Simulation summary

Q: What does DFT (PBEsol) give for Hf5TiC6 (C2/m, monoclinic)?
A: The cell volume (Z = 2) is 285.2 Å³.

Q: What does DFT (r2SCAN) give for Mg3Sn (P63/mmc)?
A: The cell volume (Z = 2) is 177.0 Å³.